compound; space group; functional; formation enthalpy [eV per atom]
ZnB4Sb3; P1; r²SCAN+rVV10; 0.02
K2SrMnV2O8; P-3m1; PBEsol; -2.40